* AlCoF₆ (R3̄, no. 148): SCAN+rVV10 magnetization M 0.5 Bohr magnetons per atom